When Si with 1×10¹⁶ cm⁻³ Ga at +0.6% strain is calculated with VASP (r²SCAN) (remark: the next with an even envelope), the energy splitting to the next level is 30.4 meV. When GaAs with 6×10¹⁵ cm⁻³ Ge at +0.45% strain is calculated with VASP (PBEsol) (remark: the next with an even envelope), the energy splitting to the next level is 14.8 meV. When InP with 1×10¹³ cm⁻³ Hg at +0.45% strain is calculated with VASP (r²SCAN) (remark: the next with an even envelope), the energy splitting to the next level is 21.4 meV. When GaP containing 2×10¹⁶ cadmium atoms/cm³ at a strain of +0.6% is calculated with VASP (r²SCAN) (remark: the next with an even envelope), the energy splitting to the next level is 35.2 meV. When Al-doped Si (1×10¹⁵ cm⁻³) at +0.35% strain is calculated with effective-mass theory with HSE06 parameters and dopant level (remark: the next with an even envelope), the energy splitting to the next level is 25.6 meV.